DFT results

crystal  space group  functional  remark  result
RhTl2  I4/mcm  r2SCAN meta-GGA  -  cell volume V (Z = 4) 258.8 Å³
AlLa2RuS6  P4/mmm  MACE-MPA-0 (machine-learned potential)  -  cell volume V 208.0 Å³; number of atoms in the cell 10
Ag2Ca2F2SeTe  P4mm  r2SCAN meta-GGA  -  cell volume V (Z = 1) 156.6 Å³
CaCs2O7Ta2  Fmm2  r2SCAN meta-GGA  -  cell volume V (48 atoms) 772.8 Å³; volume per atom 16.10 Å³
B2CeNi3  P6/mmm  SOGGA  -  cell volume V 65.89 Å³; number of atoms in the cell 6
GaLa4Mg3  P4/mmm  r2SCAN meta-GGA  -  cell volume V (8 atoms) 242.2 Å³
KPH2  P21/m  r2SCAN meta-GGA  -  cell volume V (8 atoms) 161.9 Å³
Br2NbO4Ta  P21/m  r2SCAN+rVV10  -  cell volume V 274.1 Å³; number of formula units Z 2
GeSSe  P3m1  PBE+D3(BJ)  -  cell volume V 62.29 Å³; number of atoms in the cell 3
B4CrTi  P6/mmm  HSE06 hybrid DFT  -  cell volume V (Z = 2) 93.82 Å³
AlAsIn2N4  Pm  TPSS  doubtful: this method may have relaxed the cell to another structure than the given one  cell volume V 113.1 Å³; number of formula units Z 1
KCaFe4P4  P4/mmm  DFT (PBEsol)  -  cell volume V (10 atoms) 156.0 Å³; volume per atom 15.60 Å³
TiTaFeRu  P4mm  r2SCAN meta-GGA  -  cell volume V 57.92 Å³; number of atoms in the cell 4
Be4HgSe4Te  Imm2  HSE06 hybrid DFT  -  cell volume V 404.4 Å³; number of atoms in the cell 20
B3V2Zr2  C2/m  r2SCAN meta-GGA  -  cell volume V (Z = 2) 191.9 Å³; volume per atom 13.71 Å³
wurtzite lithium fluoride  P63mc  rSCAN  -  cell volume V 39.74 Å³; number of formula units Z 2